DFT results

MgF2(100) deposited on CsH(100); r²SCAN+rVV10 with HSE06 band edges; valence band offset ΔEv (positive if lower in CsH): -4.64 eV; conduction band offset ΔEc (positive if lower in CsH): 1.77 eV
SrCO3(001) deposited on Ba2TiSi2O8(110), coincidence cell 2; r²SCAN+rVV10 with HSE06 band edges; valence band offset ΔEv (positive if lower in Ba2TiSi2O8): 0.136 eV; conduction band offset ΔEc (positive if lower in Ba2TiSi2O8): 0.677 eV
CsCl(110) deposited on BaS(100); r²SCAN+rVV10 with HSE06 band edges; valence band offset ΔEv (positive if lower in BaS): -1.88 eV; conduction band offset ΔEc (positive if lower in BaS): 1.64 eV
P4/nmm SnO(001) on Fm-3m NaCl(100); r²SCAN+rVV10 with HSE06 band edges; valence band offset ΔEv (positive if lower in NaCl): 3.34 eV; conduction band offset ΔEc (positive if lower in NaCl): -3.10 eV